Computed values

We ran DFT (r2SCAN) on orthorhombic Co₆MoNb (space group Pmm2) and found that its distance to the convex hull is 84 meV per atom, its cohesion energy is 5.01 eV/atom, its DOS at the Fermi level is 0.56 per eV per atom, its band-structure Sommerfeld coefficient γ_band is 10.56 mJ/(mol K²) and its volumetric mass density is 9.27 g/cm³.
We ran DFT (r2SCAN) on tetragonal PtLaCa₂Ba (space group P4/mmm) and found that its distance to the convex hull is 34 meV per atom, its cohesion energy is 3.67 eV/atom, its DOS at the Fermi level is 0.73 per eV per atom, its band-structure Sommerfeld coefficient γ_band is 8.60 mJ/(mol K²), its volumetric mass density is 4.70 g/cm³ and its SOC-corrected formation energy is -0.487 eV/atom.